Simulation summary

a-HfZrNbOx (Hf:Zr:Nb = 70:19:11) by r2SCAN+rVV10 (remark: a learned potential made the glass) → vibrational entropy at 300 K 2.39 k_B per atom, zero-point energy 68.3 meV/atom
a-Hf-Sc-Zr-O-N (cation ratio Hf:Sc:Zr = 64:28:8, N/(N+O) = 0.22) by r2SCAN+rVV10 (remark: a learned potential made the glass) → vibrational entropy at 300 K 2.39 k_B per atom, zero-point energy 67.6 meV/atom
a-SiGeNbOx (Si:Ge:Nb = 63:26:11) by r2SCAN+rVV10 (remark: a learned potential made the glass) → vibrational entropy at 300 K 1.95 k_B per atom, zero-point energy 94.2 meV/atom
a-Al-Hf-O-N (cation ratio Al:Hf = 62:38, N/(N+O) = 0.19) by r2SCAN+rVV10 (remark: a learned potential made the glass) → vibrational entropy at 300 K 1.94 k_B per atom, zero-point energy 81.7 meV/atom
Mo–W metallic glass (51 at.% Mo and 49 at.% W) by r²SCAN (remark: a learned potential made the glass; some cells are partly ordered) → vibrational entropy at 300 K 4.28 k_B per atom, zero-point energy 28.4 meV/atom
a-HfSiNbOx (Hf:Si:Nb = 58:25:17) by r2SCAN+rVV10 (remark: a learned potential made the glass) → vibrational entropy at 300 K 2.26 k_B per atom, zero-point energy 77.3 meV/atom
a-Si–Te (11 at.% Si and 89 at.% Te) by r2SCAN+rVV10 (remark: a learned potential made the glass) → vibrational entropy at 300 K 5.87 k_B per atom, zero-point energy 20.6 meV/atom
a-AlZrOx (Al:Zr = 82:18) by r2SCAN+rVV10 (remark: a learned potential made the glass) → vibrational entropy at 300 K 1.67 k_B per atom, zero-point energy 86.7 meV/atom
a-In2O3-Ga2O3-ZnO (31.2 mol% In2O3 and 31.2 mol% Ga2O3, balance ZnO) by r2SCAN+rVV10 (remark: a learned potential made the glass) → vibrational entropy at 300 K 2.60 k_B per atom, zero-point energy 63.7 meV/atom
a-Si-Sr-O-N (cation ratio Si:Sr = 62:38, N/(N+O) = 0.37) by r2SCAN+rVV10 (remark: a learned potential made the glass) → vibrational entropy at 300 K 2.07 k_B per atom, zero-point energy 88.5 meV/atom
a-Ga–Sb–Te (23 at.% Ga, 7 at.% Sb and 70 at.% Te) by r2SCAN+rVV10 (remark: a learned potential made the glass) → vibrational entropy at 300 K 5.63 k_B per atom, zero-point energy 20.0 meV/atom
a-AlMgOx (Al:Mg = 78:22) by r2SCAN+rVV10 (remark: a learned potential made the glass) → vibrational entropy at 300 K 1.66 k_B per atom, zero-point energy 88.1 meV/atom
a-SiAlLiOx (Si:Al:Li = 59:33:8) by r2SCAN+rVV10 (remark: a learned potential made the glass; the cells have voids) → vibrational entropy at 300 K 1.71 k_B per atom, zero-point energy 98.6 meV/atom
a-Ge–Sb–Te (17 at.% Ge, 18 at.% Sb and 65 at.% Te) by r2SCAN+rVV10 (remark: a learned potential made the glass) → vibrational entropy at 300 K 5.89 k_B per atom, zero-point energy 18.2 meV/atom
a-C:H (7 at.% H, density 2.408 g/cm³) by r2SCAN+rVV10 (remark: a learned potential made the glass) → vibrational entropy at 300 K 0.611 k_B per atom, zero-point energy 176 meV/atom
amorphous Ga13In8Se79 by r2SCAN+rVV10 (remark: a learned potential made the glass) → vibrational entropy at 300 K 5.08 k_B per atom, zero-point energy 25.3 meV/atom
a-Si-Ca-O-N (cation ratio Si:Ca = 66:34, N/(N+O) = 0.07) by r2SCAN+rVV10 (remark: a learned potential made the glass) → vibrational entropy at 300 K 1.94 k_B per atom, zero-point energy 92.2 meV/atom
a-As–Te–Se (28 at.% As, 65 at.% Te and 7 at.% Se) by r2SCAN+rVV10 (remark: a learned potential made the glass) → vibrational entropy at 300 K 5.80 k_B per atom, zero-point energy 19.7 meV/atom
amorphous Zn73Hf19In8 oxide by r2SCAN+rVV10 (remark: a learned potential made the glass) → vibrational entropy at 300 K 2.80 k_B per atom, zero-point energy 59.1 meV/atom
a-Sn–Ge–Te–Se (14 at.% Sn, 23 at.% Ge, 32 at.% Te and 31 at.% Se) by r2SCAN+rVV10 (remark: a learned potential made the glass) → vibrational entropy at 300 K 5.44 k_B per atom, zero-point energy 22.2 meV/atom
amorphous Si60Al32Zr8 oxynitride with 51% N by r2SCAN+rVV10 (remark: a learned potential made the glass) → vibrational entropy at 300 K 1.47 k_B per atom, zero-point energy 101 meV/atom
a-Si0.597N0.403:H (28 at.% H, density 2.331 g/cm³) by r2SCAN+rVV10 (remark: a learned potential made the glass) → vibrational entropy at 300 K 1.34 k_B per atom, zero-point energy 135 meV/atom
Fe–Co–Ta–B metallic glass (63 at.% Fe, 13 at.% Co, 10 at.% Ta and 14 at.% B) by r²SCAN (remark: a learned potential made the glass) → vibrational entropy at 300 K 3.34 k_B per atom, zero-point energy 43.0 meV/atom
a-Si0.818N0.182:H (34 at.% H, density 2.168 g/cm³) by r2SCAN+rVV10 (remark: a learned potential made the glass) → vibrational entropy at 300 K 1.61 k_B per atom, zero-point energy 126 meV/atom